| Compound | Space group | System | Theory | Remark | ZPL energy for hole capture by the 0 charge state [eV] | Franck–Condon relaxation energy on hole trapping by the 0 charge state [eV] | Average vibrational quantum for hole capture by a center of charge 0 [meV] | Classical activation barrier to radiationless hole capture at a centre of charge 0 [eV] | PL band maximum ħω_max for radiative capture of a VBM hole in charge state 0 [eV] | Spectral width of the emission at T = 300 K (h⁺ capture, initial q = 0) [eV] |
|---|---|---|---|---|---|---|---|---|---|---|
| Hg3Se2Cl2 | I213 | Hg self-interstitial | r2SCAN+rVV10 with HSE06 band edges | further charges may be stable | 2.00 | 0.67 | 14 | 0.66 | 1.33 | 0.45 |